DFT results

PBEsol predicts that Si: silicon with 3 Si added, structure 52a9ee has an E − E<sub>start</sub> of 0.18 eV.